Computed values

Crystal  Symmetry  System  Method  Remark  Result
Y2Co3Ru3B4  P2/m  -  r2SCAN  -  slope of ln(magnetic moment) vs. ln(volume) 2.61; bulk modulus 211 GPa
Co(BF4)F  C2/c  (110)-oriented surface, F-terminated, with BF beneath, from the bulk band edges  r2SCAN+U  -  surface ionization energy 8.53 eV
Na2CuP4O12  C2/c  -  r2SCAN  -  rate of change of the band gap with pressure 11.0 meV/GPa; calculated volume deformation potential of the band gap a_V -0.43 eV; calculated rate of change of the minimum vertical gap with the natural logarithm of volume -0.43 eV; slope of ln(magnetic moment) vs. ln(volume) 0.02; bulk modulus 39.2 GPa
double perovskite La2CoPtO6  -  -  PBEsol+SOC  -  total magnetic moment per atom 0.30 μ_B/atom
In2SbTe  P4/mmm  -  r2SCAN  -  signed spin polarisation of the current (majority +, minority −) 0.00 %; minimum plasma energy ħω_p over all directions 5.68 eV; maximum plasma frequency over all directions 6.03 eV; resistivity–mean free path product 16.4 10⁻¹⁶ Ω m²; ρ_0λ along the optimal transport axis 15.4 10⁻¹⁶ Ω m²; resistivity scaling figure of merit ρ_0 × λ (worst axis) 18.9 10⁻¹⁶ Ω m²
EuAu  Cmcm  -  r2SCAN  -  volume 27.0 Å^3/atom
CuTa2F12  P-1  -  r2SCAN+rVV10  -  vibrational contribution to the free energy at 50 K 55 meV per atom; vibrational contribution to the free energy at 100 K 52 meV per atom; vibrational contribution to the free energy at 200 K 37 meV per atom; vibrational contribution to the free energy at 298 K 15 meV per atom; vibrational contribution to the free energy at 600 K -93 meV per atom; vibrational contribution to the free energy at 1000 K -293 meV per atom
monoclinic hafnium(IV) oxide  P21/c  complex of a Zr substitutional on Hf and F in an interstitial position  HSE06  Zr_Hf–F_i can rearrange into a lower defect; F_i can rearrange into a lower defect  pair binding energy (positive means attraction) for (Zr_Hf–F_i)′ formed from Zr_Hf^{×} + F_i′ 0.06 eV
Gd2GeO5  P21/c  -  r2SCAN  -  effective hole mass along a direction tilted 5° from the normal to the a–b plane 1.1 m0; b-axis hole effective mass 8.0 m0; m_h* (5° from a) 15 m0
Ta5N6  C2/m  -  r2SCAN  -  enthalpy of formation -1.22 eV per atom
Ca3WO6 (tricalcium tungstate)  R-3  -  r2SCAN  -  α_e 3.68; electron-polaron binding energy E_b 298 meV; conduction-band polaron mass 4.6 m0; mean LO phonon frequency ω_LO 77 meV
rock-salt thallium monobromide  Fm-3m  -  r2SCAN+rVV10  -  VB1–VB2 splitting 1.64 eV
HfTi2Ga  P4/mmm  -  r2SCAN  -  real part of the relative permittivity at 633 nm -3.5; imaginary permittivity ε″ at 633 nm 24
Zr2Pt2AlBi  I-42d  -  r2SCAN  -  mean on-site interatomic force constant (IFC) for Zr 189 N/m; mean on-site interatomic force constant (IFC) for Pt 175 N/m; mean on-site interatomic force constant (IFC) for Al 115 N/m; mean on-site interatomic force constant (IFC) for Bi 163 N/m
Ag2SnTeS2  Imm2  electrons as charge carriers  r2SCAN with spin–orbit coupling  The undoped crystal's own electrons and holes change the coefficient by 10 μV/K or more up to 10¹⁸ per cm³ at 600 K and up to 10¹⁹ at 900 K, and the second set's often at heavier doping and lower temperature too. Those values hang on the gap, and on giving electrons and holes the same relaxation time. r2SCAN usually makes a gap too narrow. HSE06 gives these bands a gap of 0.94 eV  peak thermoelectric power factor per relaxation time at 300 K 5.3 ×10¹⁰ W/(m K² s); peak thermoelectric power factor per relaxation time at 600 K 18 ×10¹⁰ W/(m K² s); peak thermoelectric power factor per relaxation time at 900 K 33 ×10¹⁰ W/(m K² s)
In3As2  R-3m  on the lattice of Sc3As2  PET-OMat-S (machine-learned potential)  -  frequency of the lowest Γ-point optical mode (negative values denote imaginary frequencies) 60.13 cm⁻¹
LiNbRuGe  F-43m  -  LDA  -  hole effective mass m_h* harmonically averaged over directions 0.585 m0; Voigt–Reuss–Hill shear modulus 86.54 GPa; E_Hill 225.9 GPa; stiffness matrix element C11 261.6 GPa; stiffness matrix element C12 158.8 GPa
Y6CN2  C2/m  -  r2SCAN+rVV10  -  total magnetic moment per atom 0.00 μ_B/atom
OsOF4 (osmium oxytetrafluoride)  P21/c  -  r2SCAN+rVV10 shifted to the HSE06 gap  -  calculated absorption onset energy minus bandgap 0.02 eV; linear absorption coefficient (direct transitions, 589 nm) 0.00 per μm; ideal PCE at 0.5 μm absorber thickness (direct transitions only) 9.9 %
Ca8Mg2Ni  C2/m  -  r2SCAN  -  average volume of calcium atoms by Bader partitioning 21.1 Å³; average volume of magnesium atoms by Bader partitioning 70.9 Å³; average volume of nickel atoms by Bader partitioning 63.0 Å³
CuSnF6  P-1  -  r2SCAN  -  single-crystal elastic constant C11 59.2 GPa; single-crystal elastic constant C12 -3.4 GPa; single-crystal elastic constant C13 29.1 GPa; single-crystal elastic constant C22 43.0 GPa; single-crystal elastic constant C23 25.2 GPa; single-crystal elastic constant C33 87.4 GPa
Tl2TaCl4F2  C2/m  -  r2SCAN+rVV10  -  average Tl Bader charge 0.79 e; average Ta Bader charge 2.49 e; average Cl Bader charge -0.66 e; average F Bader charge -0.71 e
CoO2  Pnma  -  r2SCAN  -  density ρ 5.52 g/cm³; E_hull (compound itself excluded from the hull) 17 meV per atom; cohesive energy E_c 4.57 eV per atom; Fermi-level density of states 0.07 per eV per atom
Rb3CaMn2Br9  P-3m1  -  r2SCAN+U+rVV10  -  hole effective mass in the ab plane 2.4 m0; hole mass parallel to the c-axis 6.2 m0